Computed values

crystal, space group, system, theory, result
Bi5CoFe4O15, No. 1, -, r2SCAN+U, electron band mass 25.00 mₑ
ZrNbSi2As2, P4mm, -, r²SCAN, calculated bandgap energy 0.00 eV
Cu2MgSnTe4, I-42m, "(101) surface, ending in half a plane of Mg over Te, from the bulk band edges", r2SCAN+rVV10, CBM depth below vacuum 4.82 eV
CsYAgTe3, No. 63, -, r²SCAN, transparency bandwidth above the lowest plasmon energy 0.00 eV; width of the photon-energy interval showing hyperbolic behaviour 0.42 eV; chroma C* 16; CIELAB L* 48; CIELAB a* -3; b* component in CIE L*a*b* color space -15